Calculated properties

r²SCAN predicts that ScAgPb in #194 (remark: the magnetic order is undecided) has a largest atomic moment of 0.33 μB, a magnetisation of 0.00 T, a size of the spin polarisation at Fermi level of 0.00 % and a lead of parallel spins over the best other order of -3.9 meV per magnetic atom.
r²SCAN gives Ag7Nb8O24 in #146 a largest atomic moment of 0.12 μB, a size of the spin polarisation at Fermi level of 90 % and a lead of parallel spins over the best other order of 10 meV per magnetic atom.
r²SCAN predicts that LiMnCuGa in F-43m has a largest atomic moment of 3.94 μB, a magnetisation of 0.89 T, a size of the spin polarisation at Fermi level of 52 % and a lead of parallel spins over the best other order of 120 meV per magnetic atom.
r²SCAN predicts that Ni3Pt2Cu3 in #166 has a largest atomic moment of 0.78 μB, a magnetisation of 0.31 T, a size of the spin polarisation at Fermi level of 53 % and a lead of parallel spins over the best other order of 10 meV per magnetic atom.
r²SCAN predicts that KBa11Ti9V3N24 in #35 has a largest atomic moment of 0.53 μB and a magnetisation of 0.00 T.
r²SCAN+rVV10 gives RuNb2O7 in #14 a largest atomic moment of 0.94 μB, a magnetisation of 0.00 T, a size of the spin polarisation at Fermi level of 0.00 % and a lead of parallel spins over the best other order of -86 meV per magnetic atom.
r²SCAN gives Sr7LaTa6V2O24 in #146 a largest atomic moment of 1.96 μB, a magnetisation of 0.00 T, a size of the spin polarisation at Fermi level of 0.00 % and a lead of parallel spins over the best other order of -42 meV per magnetic atom.
r²SCAN gives La2Fe3Sn5 in #128 (remark: the magnetic order is undecided) a largest atomic moment of 2.91 μB, a magnetisation of 0.29 T, a size of the spin polarisation at Fermi level of 8 % and a lead of parallel spins over the best other order of -24 meV per magnetic atom.
r²SCAN predicts that ordered Na0.5Li0.5GdMgSiO4F2 in #142 (remark: the magnetic order is undecided) has a largest atomic moment of 6.87 μB, a magnetisation of 0.00 T and a lead of parallel spins over the best other order of -0.3 meV per magnetic atom.
r²SCAN gives VMnRuAl in F-43m a largest atomic moment of 2.11 μB, a magnetisation of 0.23 T and a size of the spin polarisation at Fermi level of 92 %.
r²SCAN+U predicts that Zn5Co2O8 in Cm has a largest atomic moment of 3.02 μB, a magnetisation of 0.00 T and a lead of parallel spins over the best other order of -148 meV per magnetic atom.
r²SCAN gives Mn3InO6 in Ia-3 a largest atomic moment of 3.26 μB, a magnetisation of 0.00 T and a lead of parallel spins over the best other order of -27 meV per magnetic atom.